First-principles data

We ran PET-OMAD, anharmonic (SCPH), at 300 K, on a structure that the potential relaxed and DFT didn't on Hf3PdPt2Sn3 (#156) (temperature: 300) and found that its MLIP-based SCPH volume V at T = 300 K is 20.98 Å³/atom and its vibrational entropy at 300 K from SCPH with a machine-learning potential is 339.3 J/(mol K).